Computed values

compound, symmetry, method, result
Al₄AsGa₄N₄P₃, "R3m, No. 160", GGA-PBE, unit cell volume (hexagonal axes) 778.3 Å³; number of atoms in the cell 48
LaLiNaScTe₄, "P2/m, No. 10", PET-OMat-S (machine-learned potential), unit cell volume (8 atoms) 243.7 Å³
CoPd₃, "P4/nmm, No. 129", SevenNet-0 (machine-learned potential), unit cell volume 115.1 Å³; number of formula units Z 2; volume per atom 14.39 Å³
Cl₆PuRb₂, "P-3m1, No. 164", HISS, unit cell volume (Z = 1) 281.6 Å³
PrErS3, P21/m, r²SCAN, unit cell volume (Z = 8) 926.8 Å³
B2 NiSi, Pm-3m, GGA-PBE, unit cell volume (2 atoms) 22.86 Å³; volume per atom 11.43 Å³
La₂PdRh₃Ti₄, "Amm2, No. 38", r²SCAN, unit cell volume 402.7 Å³; number of formula units Z 2
NaF, Pm-3m, r²SCAN0, unit cell volume 21.30 Å³; number of atoms in the cell 2
LuPd, Cmcm, HSE06, unit cell volume (Z = 4) 169.8 Å³
CuSb₃Zr₂, "P-4m2, No. 115", r²SCAN, unit cell volume (6 atoms) 133.1 Å³
HS₂Ta, "R3m, No. 160", SCAN+rVV10, unit cell volume (hexagonal axes) 181.5 Å³; number of formula units Z 3; volume per atom 15.12 Å³
RaN2, C2/c, PET-MAD-S 1.6 (machine-learned potential), unit cell volume 245.8 Å³; number of atoms in the cell 12